Calculated properties

Q: What does r2SCAN+rVV10 shifted to the HSE06 gap give for K₂CuRhBr₆ [Fm3̄m, #225]?
A: The n_∞ is 2.65, the high-frequency dielectric constant is 7.01, the index of refraction n for 589 nm light is 3.94, the optical absorption edge at 1 μm⁻¹ (direct transitions only) is 1.98 eV, the calculated onset energy in excess of the band gap E_g is 0.97 eV and the optical absorption edge at 10 μm⁻¹ (direct transitions only) is 2.19 eV.

Task: estimate the r2SCAN shifted to the HSE06 gap result for Sc2(TeO3)3 [Pnma].
Answer: n_∞ 2.12, high-frequency dielectric constant 4.48, index of refraction n for 589 nm light 2.18, long-wavelength birefringence 0.100, refractive-index anisotropy at 589 nm 0.110 and Abbe value 25

Q: What does r2SCAN+rVV10 shifted to the HSE06 gap give for HgSiSe₃ [P1̄, #2]?
A: The n_∞ is 2.59, the high-frequency dielectric constant is 6.69, the index of refraction n for 589 nm light is 2.81, the long-wavelength birefringence is 0.388, the refractive-index anisotropy at 589 nm is 0.459 and the optical absorption edge at 1 μm⁻¹ (direct transitions only) is 2.63 eV.

Q: What does r2SCAN shifted to the HSE06 gap give for BaCa₄Co₂N₄ [P4/ncc, #130]?
A: The n_∞ is 2.55, the high-frequency dielectric constant is 6.53, the index of refraction n for 589 nm light is 2.92, the long-wavelength birefringence is 0.006, the refractive-index anisotropy at 589 nm is 0.034 and the optical absorption edge at 1 μm⁻¹ (direct transitions only) is 1.77 eV.

Q: What does r2SCAN+rVV10 shifted to the HSE06 gap give for C₂₂H₂₄N₂O₆ [P1̄, #2]?
A: The n_∞ is 1.81, the high-frequency dielectric constant is 3.28, the index of refraction n for 589 nm light is 1.93, the long-wavelength birefringence is 0.374, the refractive-index anisotropy at 589 nm is 0.593 and the optical absorption edge at 1 μm⁻¹ (direct transitions only) is 2.64 eV.

Task: estimate the r2SCAN shifted to the HSE06 gap with spin–orbit coupling result for InAtBr [Cm, #8].
Answer: n_∞ 2.32, high-frequency dielectric constant 5.37, index of refraction n for 589 nm light 2.60, long-wavelength birefringence 0.418, refractive-index anisotropy at 589 nm 0.691 and optical absorption edge at 1 μm⁻¹ (direct transitions only) 2.68 eV

Task: estimate the r2SCAN shifted to the HSE06 gap result for KBeMnS₃ [Cmcm, #63].
Answer: n_∞ 2.39, high-frequency dielectric constant 5.70, index of refraction n for 589 nm light 2.75, long-wavelength birefringence 0.377, refractive-index anisotropy at 589 nm 0.876 and optical absorption edge at 1 μm⁻¹ (direct transitions only) 2.17 eV

Q: What does r2SCAN shifted to the HSE06 gap give for Ag₂Cu₃F₈ [C2/m, #12]?
A: The n_∞ is 1.62, the high-frequency dielectric constant is 2.64, the index of refraction n for 589 nm light is 1.65, the long-wavelength birefringence is 0.092, the refractive-index anisotropy at 589 nm is 0.110 and the Abbe value is 28.

Task: estimate the r2SCAN+U shifted to the HSE06 gap result for Cs2V2O5 [C2/m].
Answer: n_∞ 1.93, high-frequency dielectric constant 3.73, index of refraction n for 589 nm light 1.99, long-wavelength birefringence 0.078, refractive-index anisotropy at 589 nm 0.052 and Abbe value 19

Task: estimate the r2SCAN+U+rVV10 shifted to the HSE06 gap result for MnTa₂F₁₂ [P1̄, #2].
Answer: n_∞ 1.55, high-frequency dielectric constant 2.41, index of refraction n for 589 nm light 1.57, long-wavelength birefringence 0.019, refractive-index anisotropy at 589 nm 0.021 and Abbe value 60

Task: estimate the r2SCAN+rVV10 shifted to the HSE06 gap result for ordered Cs₁.₅Rb₁.₅Bi [P3m1, #156].
Answer: n_∞ 2.77, high-frequency dielectric constant 7.65, index of refraction n for 589 nm light 2.42, long-wavelength birefringence 0.154, refractive-index anisotropy at 589 nm 0.202 and optical absorption edge at 1 μm⁻¹ (direct transitions only) 0.68 eV

Task: estimate the r2SCAN shifted to the HSE06 gap result for Gd₂OSeF₂ [P6₃/m, #176].
Answer: n_∞ 2.12, high-frequency dielectric constant 4.48, index of refraction n for 589 nm light 2.18, long-wavelength birefringence 0.092, refractive-index anisotropy at 589 nm 0.109 and Abbe value 24